Task: estimate the r²SCAN result for Hf2MoCo (space group #123).
Answer: ε2^inter(3 eV) 18 and ε2^inter(5 eV) 13

Task: estimate the r²SCAN result for ordered W0.8Mo0.2 (space group #87).
Answer: ε2^inter(0.5 eV) 19, ε2^inter(0.75 eV) 26, ε2^inter(1 eV) 21, ε2^inter(1.25 eV) 17, ε2^inter(1.5 eV) 19 and ε2^inter(2 eV) 27

Q: What does r²SCAN give for BaScZn2 (space group #123)?
A: The ε2^inter(0.5 eV) is 35, the ε2^inter(0.75 eV) is 35, the ε2^inter(1 eV) is 19, the ε2^inter(1.25 eV) is 15, the ε2^inter(1.5 eV) is 18 and the ε2^inter(2 eV) is 16.

Q: What does r²SCAN give for Rh5Pd (space group #123)?
A: The ε2^inter(0.5 eV) is 195, the ε2^inter(0.75 eV) is 89, the ε2^inter(1 eV) is 64, the ε2^inter(1.25 eV) is 52, the ε2^inter(1.5 eV) is 42 and the ε2^inter(2 eV) is 26.

Task: estimate the r²SCAN result for Y2RhIn (space group #123).
Answer: ε2^inter(0.5 eV) 42, ε2^inter(0.75 eV) 32, ε2^inter(1 eV) 36, ε2^inter(1.25 eV) 24, ε2^inter(1.5 eV) 16 and ε2^inter(2 eV) 13

Q: What does r²SCAN give for Ti4Pt5Al (space group #123)?
A: The ε2^inter(3 eV) is 15 and the ε2^inter(5 eV) is 11.

Task: estimate the r²SCAN result for Ca2MgPt4Zn3 (space group P-4m2).
Answer: ε2^inter(0.5 eV) 47, ε2^inter(0.75 eV) 45, ε2^inter(1 eV) 46, ε2^inter(1.25 eV) 33, ε2^inter(1.5 eV) 25 and ε2^inter(2 eV) 18

Q: What does r²SCAN give for LaIrGa2 (space group P21/m)?
A: The ε2^inter(3 eV) is 14 and the ε2^inter(5 eV) is 8.2.

Q: What does r²SCAN give for Cu2AuZn2 (space group C2/m)?
A: The ε2^inter(3 eV) is 10 and the ε2^inter(5 eV) is 5.1.

Task: estimate the r²SCAN result for Y2PdCuGa4 (space group #38).
Answer: ε2^inter(3 eV) 13 and ε2^inter(5 eV) 9.5

Q: What does r²SCAN give for Y2RhPt3Si4 (space group P-4m2)?
A: The ε2^inter(0.5 eV) is 33, the ε2^inter(0.75 eV) is 20, the ε2^inter(1 eV) is 21, the ε2^inter(1.25 eV) is 21, the ε2^inter(1.5 eV) is 19 and the ε2^inter(2 eV) is 12.

Q: What does r²SCAN give for Sr2Pd2In (space group #71)?
A: The ε2^inter(0.5 eV) is 63, the ε2^inter(0.75 eV) is 40, the ε2^inter(1 eV) is 25, the ε2^inter(1.25 eV) is 19, the ε2^inter(1.5 eV) is 14 and the ε2^inter(2 eV) is 8.8.